Computed values

Q: What does r2SCAN give for Sc3PtAg2 (Cmmm)?
A: The E_hull is 35 meV atom⁻¹, the cohesive energy per atom is 4.55 eV per atom, the Fermi-level density of states is 0.66 per eV per atom, the unenhanced Sommerfeld coefficient γ is 9.36 mJ/(mol K²), the density ρ is 7.90 g cm⁻³ and the E_form (SOC) is -0.632 eV per atom.

Task: estimate the r2SCAN result for intermetallic ZrAu3Zn (C2/m).
Answer: E_hull 13 meV atom⁻¹, cohesive energy per atom 3.95 eV per atom, Fermi-level density of states 0.25 per eV per atom, unenhanced Sommerfeld coefficient γ 2.90 mJ/(mol K²), density ρ 14.04 g cm⁻³ and E_form (SOC) -0.485 eV per atom

Task: estimate the r2SCAN result for Ca3Pt4In7 (C2/m).
Answer: E_hull 49 meV atom⁻¹, cohesive energy per atom 4.02 eV per atom, Fermi-level density of states 0.38 per eV per atom, unenhanced Sommerfeld coefficient γ 12.7 mJ/(mol K²), density ρ 9.02 g cm⁻³ and E_form (SOC) -0.735 eV per atom

Q: What does r2SCAN give for intermetallic NiPdGa (Cm)?
A: The E_hull is 63 meV atom⁻¹, the cohesive energy per atom is 4.29 eV per atom, the Fermi-level density of states is 0.38 per eV per atom, the unenhanced Sommerfeld coefficient γ is 2.67 mJ/(mol K²) and the density ρ is 9.92 g cm⁻³.

Task: estimate the r2SCAN result for PdAsSe (Pca21).
Answer: E_hull 0.0 meV atom⁻¹, cohesive energy per atom 3.55 eV per atom, Fermi-level density of states 0.55 per eV per atom, unenhanced Sommerfeld coefficient γ 3.87 mJ/(mol K²) and density ρ 7.46 g cm⁻³
Measurements on PdAsSe (kalungaite, Pa-3) find a density of 7.59 g/cm³ (calculated from X-ray cell, natural mineral).

Q: What does r2SCAN give for intermetallic NiIr2Ga3 (P4/mmm)?
A: The E_hull is 37 meV atom⁻¹, the cohesive energy per atom is 4.97 eV per atom, the Fermi-level density of states is 0.31 per eV per atom, the unenhanced Sommerfeld coefficient γ is 4.38 mJ/(mol K²), the density ρ is 13.64 g cm⁻³ and the E_form (SOC) is -0.384 eV per atom.

Q: What does r2SCAN give for intermetallic TiNi2Ir (P4/mmm)?
A: The E_hull is 0.0 meV atom⁻¹, the cohesive energy per atom is 5.87 eV per atom, the Fermi-level density of states is 0.52 per eV per atom, the unenhanced Sommerfeld coefficient γ is 4.88 mJ/(mol K²), the density ρ is 11.9 g cm⁻³ and the E_form (SOC) is -0.584 eV per atom.

Q: What does r2SCAN give for YAlGe (yttrium aluminum germanide) (P-6m2)?
A: The E_hull is 45 meV atom⁻¹, the cohesive energy per atom is 4.54 eV per atom, the Fermi-level density of states is 0.16 per eV per atom, the unenhanced Sommerfeld coefficient γ is 1.14 mJ/(mol K²) and the density ρ is 5.04 g cm⁻³.

Q: What does r2SCAN give for intermetallic La4NiPd3 (Pmm2)?
A: The E_hull is 10 meV atom⁻¹, the cohesive energy per atom is 4.77 eV per atom, the Fermi-level density of states is 0.70 per eV per atom, the unenhanced Sommerfeld coefficient γ is 13.28 mJ/(mol K²) and the density ρ is 7.78 g cm⁻³.

Q: What does r2SCAN+rVV10 give for intermetallic Ba2Pd3Bi5 (Ibam)?
A: The E_hull is 49 meV atom⁻¹, the cohesive energy per atom is 3.67 eV per atom, the Fermi-level density of states is 0.42 per eV per atom, the unenhanced Sommerfeld coefficient γ is 9.9 mJ/(mol K²), the density ρ is 9.68 g cm⁻³ and the E_form (SOC) is -0.597 eV per atom.

Q: What does r2SCAN give for intermetallic La3YIn2 (Pmc21)?
A: The E_hull is 22 meV atom⁻¹, the cohesive energy per atom is 3.93 eV per atom, the Fermi-level density of states is 0.91 per eV per atom, the unenhanced Sommerfeld coefficient γ is 12.84 mJ/(mol K²) and the density ρ is 6.39 g cm⁻³.

Task: estimate the r2SCAN result for Hf2ZrFe4As4 (hafnium zirconium iron arsenide) (Pm).
Answer: E_hull 86 meV atom⁻¹, cohesive energy per atom 5.01 eV per atom, Fermi-level density of states 0.27 per eV per atom, unenhanced Sommerfeld coefficient γ 7.0 mJ/(mol K²), density ρ 8.82 g cm⁻³ and E_form (SOC) -0.601 eV per atom